First-principles data

| Formula | Space group | Functional | Remark | Result |
|---|---|---|---|---|
| MgNi2O5 | Cmcm, #63 | r²SCAN+U | has imaginary modes | largest imaginary phonon frequency -313 cm-1 |
| BiBa4AsO | Cmcm, #63 | r²SCAN+rVV10 | has imaginary modes | largest imaginary phonon frequency -24 cm-1; upper limit of the phonon spectrum 368 cm-1 |